Computed values

compound; symmetry; functional; remark; result
Ni1 Sb2 Sm1; #129; r²SCAN; -; volume of the conventional unit cell (Z = 2) 184.2 Å³
sulfuric acid; #19; rev-vdW-DF2; -; "volume of the conventional unit cell (Z = 4) 288.8 Å³; volume per atom 10.31 Å³"
antifluorite lithium telluride; -; PET-MAD-S 1.6+D3(BJ) (machine-learned potential); -; volume of the conventional unit cell (Z = 4) 264.7 Å³
Ba1 O9 Si3 Ti1; #188; r²SCAN+rVV10; -; volume of the conventional unit cell (Z = 2) 372.4 Å³
AgErTe2; R-3m; r²SCAN; doubtful: the cell isn't fully relaxed; volume of the conventional unit cell (hexagonal axes, 12 atoms) 347.1 Å³
Cu1 Fe1 Pd8 Pt1; #8; MACE-MPA-0 (machine-learned potential); -; "volume of the conventional unit cell 327.4 Å³; number of formula units Z 2; volume per atom 14.88 Å³"
rock salt tantalum nitride; -; optB86b-vdW; -; "volume of the conventional unit cell 85.12 Å³; number of formula units Z 4"
Mg8 Pt2 Si1; #71; r²SCAN; -; volume of the conventional unit cell (22 atoms) 405.5 Å³
iridium monoboride; #62; PBEsol; -; volume of the conventional unit cell (Z = 4) 88.75 Å³
FeB-type zirconium monogermanide; -; r²SCAN; -; "volume of the conventional unit cell 150.4 Å³; number of formula units Z 4"
Co3 La8; #148; r²SCAN; -; volume of the conventional unit cell (hexagonal axes, 33 atoms) 1010 Å³
Al7 N1 Sb6; #119; PET-OMat-S (machine-learned potential); -; "volume of the conventional unit cell 733.3 Å³; number of formula units Z 2; volume per atom 26.19 Å³"
ruthenium aluminide; #123; r²SCAN+SOC; -; "volume of the conventional unit cell 26.52 Å³; number of atoms in the cell 2"
B3 aluminum phosphide; -; rev-vdW-DF2; -; "volume of the conventional unit cell (Z = 4) 165.7 Å³; volume per atom 20.71 Å³"
Cd1 Se2; #61; r²SCAN+rVV10; -; volume of the conventional unit cell (Z = 8) 592.6 Å³
Al10 Au3 Cu2 Pt1; #38; PBEsol; -; "volume of the conventional unit cell (Z = 2) 496.2 Å³; volume per atom 15.51 Å³"
cesium potassium antimonide; #225; r²SCAN; -; volume of the conventional unit cell (Z = 4) 646.5 Å³
BaCuSn3; Cmmm; r²SCAN; -; "volume of the conventional unit cell (20 atoms) 552.6 Å³; volume per atom 27.63 Å³"
Co4 Si7 V4; #139; PBE; -; volume of the conventional unit cell (60 atoms) 725.4 Å³
ZrC2; I41/amd; LDA; -; "volume of the conventional unit cell (Z = 4) 193.5 Å³; volume per atom 16.13 Å³"
Fe3 Ge1 Mg2 N8 Si2; #1; r²SCAN; -; volume of the conventional unit cell (16 atoms) 176.6 Å³
Cl3 I3 Ti2; #6; optB88-vdW; -; volume of the conventional unit cell (8 atoms) 242.9 Å³
Au1 Ce1 Cu5; #62; r²SCAN; -; "volume of the conventional unit cell (28 atoms) 425.6 Å³; volume per atom 15.20 Å³"
Al1 Ir1 Mg1 Rh1; #216; PET-OMat-S (machine-learned potential); -; volume of the conventional unit cell (Z = 4) 227.3 Å³